Compound  Theory  Work of separation (WoS) [J m-2]  Shortest distance across the interface [Å]  CPD [eV]
MgCu2-type YNi₂(110) with an orthorhombic Zr₂Se(100) overlayer  r2SCAN+rVV10  2.51  2.18  -0.0323